RuLaAsO [P4/nmm, #129]
functional: r2SCAN
La 5d contribution to N(E_F) in states per eV per La atom: 0.059
La 4f contribution to N(E_F) in states per eV per La atom: 0.013
Ru 4d contribution to N(E_F) in states per eV per Ru atom: 0.62
As 4s contribution to N(E_F) in states per eV per As atom: 0.003
As 4p contribution to N(E_F) in states per eV per As atom: 0.12
O 2p contribution to N(E_F) in states per eV per O atom: 0.011

Ga9In2Mg [P4/mmm, #123]
functional: r2SCAN
In 5s contribution to N(E_F) in states per eV per In atom: 0.12
In 5p contribution to N(E_F) in states per eV per In atom: 0.27
Ga 4s contribution to N(E_F) in states per eV per Ga atom: 0.10
Ga 4p contribution to N(E_F) in states per eV per Ga atom: 0.33